Simulation summary

Formula	Symmetry	Method	Result	measured
Cu2CdSiS4	I-42m	r2SCAN meta-GGA	shear modulus G 31.2 GPa; Young's modulus of elasticity 83.0 GPa; Poisson ratio (ν) 0.33; crystallographic density Dx 4.31 g/cc; bulk modulus 81.3 GPa; A^U 0.80	Cu2CdSiS4 (orthorhombic, Pmn21): density = 4.27 g/cm³ (X-ray density)
InSbSe2	R-3m	r²SCAN+rVV10	shear modulus G 24.8 GPa; Young's modulus of elasticity 62.7 GPa; Poisson ratio (ν) 0.27; crystallographic density Dx 6.15 g/cc; bulk modulus 43.8 GPa; A^U 3.4	-
Ba2CdAs2	Cmc2_1	r2SCAN meta-GGA	shear modulus G 22 GPa; Young's modulus of elasticity 56 GPa	-
olivine-type magnesium thioaluminate	-	r²SCAN+rVV10	shear modulus G 39 GPa; Young's modulus of elasticity 100 GPa	-
Ba2Sr	P-3m1	r2SCAN meta-GGA	shear modulus G 6.4 GPa; Young's modulus of elasticity 15.5 GPa; Poisson ratio (ν) 0.22; crystallographic density Dx 3.19 g/cc; bulk modulus 9.2 GPa; A^U 1.5	-
Fe2Rh3Ir3	Pmmm	r2SCAN meta-GGA	shear modulus G 146 GPa; Young's modulus of elasticity 372 GPa; Poisson ratio (ν) 0.27; crystallographic density Dx 15.2 g/cc; bulk modulus 275 GPa; A^U 0.55	-
LiScSiO4	Pnma	r2SCAN meta-GGA	shear modulus G 69.7 GPa; Young's modulus of elasticity 174 GPa; Poisson ratio (ν) 0.24; crystallographic density Dx 3.20 g/cc; bulk modulus 113 GPa; A^U 0.08	bulk modulus = 118 GPa (olivine, single crystal, 300 K, isothermal, K' fixed at 4, high-pressure X-ray diffraction)
Ti6AuZn	Pm-3	r2SCAN meta-GGA	shear modulus G 68 GPa; Young's modulus of elasticity 174 GPa	-